Calculated properties

Crystal; Method; Remark; Result
F-43m CdSe(110) covered by Fd-3m PrMg2(110); r2SCAN+rVV10; this method failed a lab check: work of separation; work of interfacial separation 1.70 J/m2
R-3m MoB2(10-14) on P-6m2 WC(10-11); r2SCAN+rVV10; -; "work of interfacial separation 4.92 J/m2; shortest interatomic distance across the interface 2.18 angstrom; work function of MoB2 minus that of WC 0.703 eV"
Fm-3m Au(111) covered by P63/mcm Y5Ge3(0001); r2SCAN+rVV10; -; "work of interfacial separation 3.07 J/m2; shortest interatomic distance across the interface 2.63 angstrom; work function of Y5Ge3 minus that of Au -2.79 eV"
Fm-3m Ir(100) on Pm-3m FeCo(110), fit 2; r2SCAN+rVV10; -; "work of interfacial separation 5.41 J/m2; shortest interatomic distance across the interface 2.38 angstrom; work function of Ir minus that of FeCo 0.709 eV"
Ru(0001)/CrB-structured VB(111); r2SCAN+rVV10; -; "work of separation (WoS) 5.21 J/m2; work of adhesion W_ad (at most 2γ_metal) 5.21 J/m2; Young's contact angle 53 °; interfacial separation 1.74 angstrom"
P42/mnm SnO2(100) covered by Cmc21 HfGeTe4(010); r2SCAN+rVV10; -; "work of interfacial separation 0.231 J/m2; shortest interatomic distance across the interface 2.92 angstrom; potential step due to the interface dipole -1.34 eV"
Pnma Mg2SiO4(100) covered by Pnma TlF3(010); r2SCAN+rVV10; -; "work of interfacial separation 1.23 J/m2; shortest interatomic distance across the interface 2.02 angstrom; potential step due to the interface dipole 2.03 eV"
P-3m1 Nd2O2Se(01-11) covered by Amm2 BaTiO3(100); r2SCAN+rVV10; -; "work of interfacial separation 1.50 J/m2; shortest interatomic distance across the interface 1.95 angstrom; potential step due to the interface dipole 0.55 eV"